First-principles data

r²SCAN run on K3Ca2RuO6 (space group C2/m) finished: average QTAIM charge of K = 0.81 e, average QTAIM charge of Ca = 1.55 e, average QTAIM charge of Ru = 2.05 e, average QTAIM charge of O = -1.26 e
r²SCAN run on Ti3Ta2B6 (space group Cmmm) finished: average QTAIM charge of Ti = 1.44 e, average QTAIM charge of Ta = 0.97 e, average QTAIM charge of B = -1.05 e